Pt (110) (Fm-3m) deposited on Pd2B (110) (Pnnm) was studied in r²SCAN+rVV10, where its ideal work of separation equals 3.47 J m-2, its shortest film–substrate distance equals 1.99 angstrom and its ΔΦ (Pt relative to Pd2B) equals 1.06 eV. Fm-3m Au(100) on Immm Nb3B4(001) was studied in r²SCAN+rVV10, where its ideal work of separation equals 3.48 J m-2, its shortest film–substrate distance equals 2.68 angstrom and its ΔΦ (Au relative to Nb3B4) equals 1.15 eV. P-62m Pd2Si(10-10) on Fm-3m AcH2(111) was studied in r²SCAN+rVV10, where its ideal work of separation equals 2.12 J m-2, its shortest film–substrate distance equals 1.76 angstrom and its ΔΦ (Pd2Si relative to AcH2) equals 2.43 eV. the ScN (001)–CuPd (110) interface was studied in r²SCAN+rVV10 (remark: this method failed its lab check), where its ideal work of separation equals 1.81 J m-2, its min(W_sep, 2γ_metal) equals 1.81 J m-2 and its Young's contact angle equals 94 deg. Within r²SCAN+rVV10, BiTi8O7 (010) (Cmmm) deposited on Ti2AlC (0001) (P6_3/mmc) is found to have an ideal work of separation of 3.41 J m-2, a shortest film–substrate distance of 2.34 angstrom and a ΔΦ (BiTi8O7 relative to Ti2AlC) of -1.63 eV. BaTiF6 (10-10) (R-3m) deposited on ZnP2 (001) (P4_32_12) was studied in r²SCAN+rVV10, where its ideal work of separation equals 0.354 J m-2, its shortest film–substrate distance equals 2.13 angstrom and its interfacial dipole energy equals -0.328 eV. LaB6 (111) (Pm-3m) deposited on Li2S (111) (Fm-3m) was studied in r²SCAN+rVV10 (remark: this method failed a lab check: work of separation), where its ideal work of separation equals 0.519 J m-2. Within r²SCAN+rVV10, Si2N2O (110) (Cmc2_1) deposited on Ca2V2O7 (100) (P-1) is found to have an ideal work of separation of 2.01 J m-2, a shortest film–substrate distance of 1.64 angstrom and an interfacial dipole energy of 0.86 eV. Ti3SiC2 (0001) (P6_3/mmc) deposited on WC (10-11) (P-6m2), coincidence cell 2 was studied in r²SCAN+rVV10, where its ideal work of separation equals 4.72 J m-2, its shortest film–substrate distance equals 2.34 angstrom and its ΔΦ (Ti3SiC2 relative to WC) equals 0.482 eV. Within r²SCAN+rVV10, MnIr (110) (P4/mmm) deposited on Mg3BN3 (10-10) (P6_3/mmc) (remark: this method failed a lab check: work of separation) is found to have an ideal work of separation of 1.76 J m-2. Within r²SCAN+rVV10, Ru(0001) on BaWO4(001) (scheelite structure) (remark: this method failed a lab check: a work of adhesion's change between two substrates) is found to have an ideal work of separation of 0.89 J m-2, a min(W_sep, 2γ_metal) of 0.89 J m-2 and a Young's contact angle of 137 deg. Ibam SiS2(010) on R3m GeTe(11-20) was studied in r²SCAN+rVV10, where its ideal work of separation equals 0.185 J m-2, its shortest film–substrate distance equals 3.55 angstrom and its interfacial dipole energy equals -0.116 eV. P63/mcm Y5Ge3(10-10) on I4/m Ti4O5(100) was studied in r²SCAN+rVV10, where its ideal work of separation equals 2.40 J m-2, its shortest film–substrate distance equals 2.22 angstrom and its ΔΦ (Y5Ge3 relative to Ti4O5) equals 0.28 eV. TaIr3 (100) (Pm-3m) deposited on YSe (100) (Fm-3m) was studied in r²SCAN+rVV10, where its ideal work of separation equals 3.28 J m-2, its shortest film–substrate distance equals 2.57 angstrom and its ΔΦ (TaIr3 relative to YSe) equals 2.33 eV. Li (110) (Im-3m) deposited on YSe (100) (Fm-3m) was studied in r²SCAN+rVV10, where its ideal work of separation equals 0.818 J m-2, its shortest film–substrate distance equals 2.70 angstrom and its ΔΦ (Li relative to YSe) equals 0.495 eV. WSi2 (001) (I4/mmm) deposited on Sc2S3 (001) (Fddd) was studied in r²SCAN+rVV10 (remark: this method failed a lab check: work of separation), where its ideal work of separation equals 1.06 J m-2. Within r²SCAN+rVV10, Au (100) (Fm-3m) deposited on CuNbO3 (111) (C2/m), coincidence cell 3 (remark: this method failed a lab check: work of separation) is found to have an ideal work of separation of 0.828 J m-2. YPt2 (110) (Fd-3m) deposited on GeTe (111) (Fm-3m), coincidence cell 2 was studied in r²SCAN+rVV10 (remark: this method failed a lab check: work of separation), where its ideal work of separation equals 2.01 J m-2. La (0001) (P6_3/mmc) deposited on GaPO4 (0001) (P3_121) was studied in r²SCAN+rVV10 (remark: this method failed a lab check: work of separation), where its ideal work of separation equals 4.02 J m-2. Within r²SCAN+rVV10, Cs2TeCl6 (110) (Fm-3m) deposited on InP (110) (F-43m) is found to have an ideal work of separation of 0.139 J m-2, a shortest film–substrate distance of 2.74 angstrom and an interfacial dipole energy of -0.965 eV. Within r²SCAN+rVV10, Pnma CaMnO3(010) on Ibam Ba2ZnBi2(010) is found to have an ideal work of separation of 1.75 J m-2, a shortest film–substrate distance of 2.49 angstrom and an interfacial dipole energy of 3.40 eV. Within r²SCAN+rVV10, Imm2 Cu2GeTe3(101) on C2/c SrSiO3(10-1) (remark: this method failed a lab check: work of separation) is found to have an ideal work of separation of 0.581 J m-2. Cu(111) on CaWO4(001) (scheelite structure) was studied in r²SCAN+rVV10 (remark: this method failed a lab check: a work of adhesion's change between two substrates), where its ideal work of separation equals 0.52 J m-2, its min(W_sep, 2γ_metal) equals 0.52 J m-2 and its Young's contact angle equals 136 deg. Within r²SCAN+rVV10, ZrSi2 (001) (Cmcm) deposited on CdZnTe2 (100) (P-4m2) [zincblende (110)] (remark: this method failed a lab check: work of separation) is found to have an ideal work of separation of 0.77 J m-2. Within r²SCAN+rVV10, R3m BaTiO3(11-20) on Pnnm PtO2(010), fit 3 is found to have an ideal work of separation of 1.69 J m-2, a shortest film–substrate distance of 2.00 angstrom and an interfacial dipole energy of -1.96 eV. Within r²SCAN+rVV10, La2O3 (0001) (P-3m1) deposited on SrTe (100) (Fm-3m) is found to have an ideal work of separation of 0.774 J m-2, a shortest film–substrate distance of 2.41 angstrom and an interfacial dipole energy of -0.253 eV. Within r²SCAN+rVV10, Pm-3n V3Si(100) on Fm-3m Al(111) is found to have an ideal work of separation of 3.30 J m-2, a shortest film–substrate distance of 2.45 angstrom and a ΔΦ (V3Si relative to Al) of -0.264 eV. the NaF (001)–Cu (111) interface was studied in r²SCAN+rVV10 (remark: this method failed a lab check: a work of adhesion's change between two substrates), where its ideal work of separation equals 0.37 J m-2, its min(W_sep, 2γ_metal) equals 0.37 J m-2 and its Young's contact angle equals 143 deg. the baddeleyite-structured ZrO2 (001)–Na (110) interface was studied in r²SCAN+rVV10 (remark: this method failed a lab check: a work of adhesion's change between two substrates), where its ideal work of separation equals 0.82 J m-2, its min(W_sep, 2γ_metal) equals 0.53 J m-2 and its Young's contact angle equals 0 deg. Cu(111) on ZrO2(101) (tetragonal zirconia structure) was studied in r²SCAN+rVV10 (remark: this method failed a lab check: a work of adhesion's change between two substrates), where its ideal work of separation equals 0.93 J m-2, its min(W_sep, 2γ_metal) equals 0.93 J m-2 and its Young's contact angle equals 120 deg. In the lab, Cu on ZrO2 shows a work of adhesion of 0.65 J/m² (liquid metal). P63/mmc C(0001) on Pm-3m SrZrO3(100) was studied in r²SCAN+rVV10 (remark: this method failed a lab check: work of separation), where its ideal work of separation equals 0.43 J m-2. Within r²SCAN+rVV10, WC (10-11) (P-6m2) deposited on TiN (100) (Fm-3m), coincidence cell 2 is found to have an ideal work of separation of 2.66 J m-2, a shortest film–substrate distance of 2.16 angstrom and a ΔΦ (WC relative to TiN) of 1.30 eV.